First-principles data

| formula | space group | method | result |
|---|---|---|---|
| Ni₃PtTa₈ | I4₁22 | PET-OMat-S (machine-learned potential) | volume of the conventional unit cell 776.9 Å³; number of formula units Z 4 |
| Ag₃NbS₄ | P-43m | r2SCAN+rVV10 | volume of the conventional unit cell (Z = 1) 214.6 Å³ |
| Li₃Si | Fm-3m | r2SCAN meta-GGA | volume of the conventional unit cell (Z = 4) 233.0 Å³ |
| AlAs₃GaIn₂Sb | Cm | PET-OMAD-S (machine-learned potential) | volume of the conventional unit cell 431.3 Å³; number of atoms in the cell 16; volume per atom 26.95 Å³ |
| Cl₆InSr₂Tl | R3 | MACE-MPA-0 (machine-learned potential) | volume of the conventional unit cell (hexagonal axes) 1056 Å³; number of atoms in the cell 30 |
| GaInLa₄Rh₄ | C2/m | optPBE-vdW | volume of the conventional unit cell (20 atoms) 465.1 Å³ |
| monoclinic HNaO | P2₁/m | DFT-LDA | volume of the conventional unit cell 56.95 Å³; number of formula units Z 2; volume per atom 9.492 Å³ |
| CdPd₃ | P6₃/mmc | r2SCAN+rVV10 | volume of the conventional unit cell 125.3 Å³; number of formula units Z 2 |
| InLi₂Na₂O₆V | Cm | PBE+U | volume of the conventional unit cell (24 atoms) 362.7 Å³; volume per atom 15.11 Å³ |
| Ta5Mo | P-3m1 | DFT (PBEsol) | volume of the conventional unit cell (Z = 1) 103.4 Å³ |
| NbN | P-62m | r2SCAN meta-GGA | volume of the conventional unit cell (6 atoms) 68.78 Å³; volume per atom 11.46 Å³ |
| K₈Nb₄O₂₄Os₃Ta | P4/mmm | r2SCAN meta-GGA | volume of the conventional unit cell (40 atoms) 495.6 Å³ |
| C₂N₂S₂Zn | Fdd2 | r2SCAN meta-GGA | volume of the conventional unit cell 1576 Å³; number of atoms in the cell 56 |
| WO₂F₂·H₂O | Pmn2₁ | r2SCAN+rVV10 | volume of the conventional unit cell 198.4 Å³; number of atoms in the cell 16 |
| O₉Pb₃Ti₂Zr | Pm | r2SCAN meta-GGA | volume of the conventional unit cell (Z = 1) 201.7 Å³; volume per atom 13.45 Å³ |
| D023 ZrAl3 | I4/mmm | LAK | volume of the conventional unit cell (Z = 4) 280.3 Å³ |
| MgTe₂Zn | P6₃mc | LDA+U | volume of the conventional unit cell 237.3 Å³; number of formula units Z 2 |
| AlB2-type TiB2 | P6/mmm | DFT (PBE) | volume of the conventional unit cell (Z = 1) 25.70 Å³ |
| Co₄Ti₃ | I4/mmm | PET-OMat-S (machine-learned potential) | volume of the conventional unit cell 182.6 Å³; number of formula units Z 2 |
| rhodium monophosphide | P6₃/mmc | DFT (PBEsol) | volume of the conventional unit cell (4 atoms) 56.61 Å³ |
| CdHg2ZnS4 | Cm | r2SCAN meta-GGA | volume of the conventional unit cell (16 atoms) 385.3 Å³ |
| Hf₄Sb₄Si₈Te₄TlZr₄ | Cmmm | r2SCAN+rVV10 | volume of the conventional unit cell 1113 Å³; number of atoms in the cell 50; volume per atom 22.26 Å³ |
| C₄NbTi₃ | Pm-3m | r2SCAN meta-GGA | volume of the conventional unit cell 83.52 Å³; number of atoms in the cell 8 |
| Sn5SiGe6 | P31m | PW91 | volume of the conventional unit cell (Z = 1) 342.8 Å³ |
| AuGeY | Cmc2₁ | HSE06 hybrid DFT | volume of the conventional unit cell (Z = 4) 249.8 Å³; volume per atom 20.81 Å³ |
| germanium ditelluride | Pa-3 | vdW-DF3-opt2 | volume of the conventional unit cell 368.9 Å³; number of formula units Z 4 |
| As₄Au₄Ca₃Sr | C2/m | SevenNet-l3i5 (machine-learned potential) | volume of the conventional unit cell 569.0 Å³; number of formula units Z 2; volume per atom 23.71 Å³ |
| HfO₈Sn₃ | P2 | r2SCAN meta-GGA | volume of the conventional unit cell 143.8 Å³; number of formula units Z 1; volume per atom 11.98 Å³ |
| beta-lithium beryllium silicate | - | CHGNet 0.3.0+D3(BJ) (machine-learned potential) | volume of the conventional unit cell (16 atoms) 140.1 Å³; volume per atom 8.753 Å³ |
| HgIn2S4 | I-42m | r2SCAN meta-GGA | volume of the conventional unit cell (Z = 2) 363.0 Å³ |
| RbBeP | P4/nmm | r2SCAN+rVV10 | volume of the conventional unit cell (6 atoms) 125.8 Å³; volume per atom 20.96 Å³ |
| BaBiK | F-43m | vdW-DF-cx | volume of the conventional unit cell (Z = 4) 567.1 Å³ |